Computed values

La₂Rh₄Ge₃Sb (P4̄m2), 121Sb Mössbauer spectrum by r2SCAN meta-GGA => chemical isomer shift of antimony with respect to InSb 1.75 mm/s, Sb quadrupole coupling constant 7.36 mm/s, principal component of the electric field gradient at the antimony site -16.8 ×10²¹ V/m², ηQ(Sb) 0.00
Nb₁₂Sn₃Sb (Pmmm), 121Sb Mössbauer spectrum by r2SCAN meta-GGA => chemical isomer shift of antimony with respect to InSb 3.25 mm/s, Sb quadrupole coupling constant -0.01 mm/s
SbTe2Se6 (C2/m), 121Sb Mössbauer spectrum by r²SCAN+rVV10 => chemical isomer shift of antimony with respect to InSb -4.40 mm/s, Sb quadrupole coupling constant -0.92 mm/s, principal component of the electric field gradient at the antimony site 2.10 ×10²¹ V/m², ηQ(Sb) 0.72
Sr₂Pd₃Sb (R3̄m), 121Sb Mössbauer spectrum by r2SCAN meta-GGA => chemical isomer shift of antimony with respect to InSb 1.68 mm/s, Sb quadrupole coupling constant -7.01 mm/s, principal component of the electric field gradient at the antimony site 16.0 ×10²¹ V/m², ηQ(Sb) 0.00
La2GaSbO7 (Imma), 121Sb Mössbauer spectrum by r2SCAN meta-GGA => chemical isomer shift of antimony with respect to InSb 7.69 mm/s, Sb quadrupole coupling constant -5.53 mm/s, principal component of the electric field gradient at the antimony site 12.6 ×10²¹ V/m², ηQ(Sb) 0.19
Pd₁₆SbP₅ (P1̄), 121Sb Mössbauer spectrum by r2SCAN meta-GGA => chemical isomer shift of antimony with respect to InSb 1.88 mm/s, Sb quadrupole coupling constant -6.08 mm/s, principal component of the electric field gradient at the antimony site 13.9 ×10²¹ V/m², ηQ(Sb) 0.66
Na₃AmSb₂ (P3̄m1), 121Sb Mössbauer spectrum by r²SCAN+rVV10 => chemical isomer shift of antimony with respect to InSb 0.88 mm/s, Sb quadrupole coupling constant -3.65 mm/s, principal component of the electric field gradient at the antimony site 8.34 ×10²¹ V/m², ηQ(Sb) 0.00
NiSb₃ (Im3̄), 121Sb Mössbauer spectrum by r2SCAN meta-GGA => chemical isomer shift of antimony with respect to InSb -1.57 mm/s, Sb quadrupole coupling constant 4.40 mm/s, principal component of the electric field gradient at the antimony site -10.0 ×10²¹ V/m², ηQ(Sb) 0.85
MgNi₄Sb (F4̄3m), 121Sb Mössbauer spectrum by r2SCAN meta-GGA => chemical isomer shift of antimony with respect to InSb 0.65 mm/s, Sb quadrupole coupling constant 0.00 mm/s
Zr2Ni2AlSb (I-42d), 121Sb Mössbauer spectrum by r2SCAN meta-GGA => chemical isomer shift of antimony with respect to InSb 2.59 mm/s, Sb quadrupole coupling constant -1.22 mm/s, principal component of the electric field gradient at the antimony site 2.78 ×10²¹ V/m², ηQ(Sb) 0.00
La₂FeSbO₇ (Imma), 121Sb Mössbauer spectrum by r2SCAN meta-GGA => chemical isomer shift of antimony with respect to InSb 7.61 mm/s, Sb quadrupole coupling constant -5.47 mm/s, principal component of the electric field gradient at the antimony site 12.5 ×10²¹ V/m², ηQ(Sb) 0.26
Ca₂Ni₄SbAs₃ (P4̄m2), 121Sb Mössbauer spectrum by r2SCAN meta-GGA => chemical isomer shift of antimony with respect to InSb 0.37 mm/s, Sb quadrupole coupling constant 9.49 mm/s, principal component of the electric field gradient at the antimony site -21.6 ×10²¹ V/m², ηQ(Sb) 0.00